DFT results

HSE06 run on tetragonal sodium lead oxide Na6PbO5 in I4mm, tetragonal finished: calculated electronic band gap = 2.6 eV
HSE06 run on triclinic titanium zinc aluminum arsenide TiZnAl17As19 in P1, triclinic finished: calculated electronic band gap = 1.8 eV
GW (G0W0 from r2SCAN) run on monoclinic silver phosphide Ag3P11 in Cm, monoclinic finished: calculated electronic band gap = 1.5 eV
r²SCAN run on orthorhombic Sr-Ni-Rh-Al compound SrNiRhAl5 in Imm2, orthorhombic finished: calculated electronic band gap = 0.0 eV